Within r²SCAN, La12Co6Sb [Im-3] is found to have a number of 5s electrons per antimony atom in filled states of 1.6, a DOS-weighted average of E − E_F over occupied Sb 5s states of -9.27 eV, a number of 5p electrons per antimony atom in filled states of 3.8 and a DOS-weighted average of E − E_F over occupied Sb 5p states of -2.57 eV.
Within r2SCAN+rVV10, Cu(NO3)2·6H2O [P-1] is found to have a theoretical E_g (direct) of 1.44 eV.
Within r2SCAN+rVV10, amorphous Ta85Si15 oxide (remark: a learned potential made the glass) is found to have a volumetric mass density of 6.833 g/cm^3, an elastic modulus of 89.586 GPa, an average cation coordination number of 5.322, an average distance between bonded atoms of 1.911 Å and a per-atom formation energy of -3.009 eV per atom.
Within r2SCAN with HSE06 band edges, interstitial As in chalcopyrite BeSnAs2 [I-42d] is found to have an unpaired electron number in the q = +2 state of 1, an unpaired electron number in the q = +1 state of 0.00, an unpaired electron number in the q = 0 state of 1 and an unpaired electron number in the q = -1 state of 0.00.
Pb4CdSTe4 [R-3m] was studied in GGA-PBEsol, where its cell volume per atom equals 30 A^3/atom.
Within HSE, a tungsten self-interstitial in orthorhombic bismuth tungsten oxide [Pca2_1] is found to have an E(+6/+4) - E_VBM of 2.42 eV, an E_CBM - E(+6/+4) of 0.93 eV, an E(+4/+2) - E_VBM of 2.82 eV and an E_CBM - E(+4/+2) of 0.54 eV.
Cs3ZnMn2Cl9 [R3m] was studied in r2SCAN+U+rVV10, where its splitting between the top valence band and the next same-spin band equals 0.01 eV.
Within r²SCAN, La12GeSi6 [Im-3] is found to have a colour parameter L* of 79, an a* of -2, a CIELAB b* of 6 and a C* (CIELAB color) of 6.
Ti5GaAl2 [I4/mmm] was studied in r²SCAN, where its cell volume per atom equals 16 A^3/atom.
CaCr(PO4)2 [C2/m] was studied in r2SCAN+U, where its b-axis hole effective mass equals 3.2 m_0, its c-axis hole effective mass equals 4.3 m_0 and its hole effective mass perpendicular to the bc plane equals 12 m_0.
Within r²SCAN, the (121) surface plane of MnMoN [Pmn2_1] is found to have a surface energy σ of 2.1 J/m².
Within r²SCAN, zinc tantalate [Imm2] (at 300 K) is found to have an a-axis κ_ph within one 100 nm crystallite of 4.3 W/m·K, a κ_L ∥ b (within one 100 nm grain) of 4.2 W/m·K and a c-axis κ_ph within one 100 nm crystallite of 2.6 W/m·K.
BaAl4O7 [Pmn2_1] was studied in r²SCAN, where its mean Bader atomic volume of barium equals 26.6 Å³, its mean Bader atomic volume of aluminum equals 3.5 Å³ and its mean Bader atomic volume of oxygen equals 17.3 Å³.
Within r2SCAN+rVV10, Ag2BrClF [C2/m] is found to have a total magnetic moment per atom of 0.2 μB per atom.
Within r2SCAN+rVV10, C4H8Cl4O2Te [Cmcm] is found to have a distance to the convex hull of 178 meV/atom, a cohesive energy of 3.79 eV per atom, a ρ_calc of 2.40 g/cm^3 and a formation energy with SOC of -0.470 eV per atom.
Within HSE, Ba3Bi4 [Fdd2] is found to have a theoretical bandgap of 0.5 eV.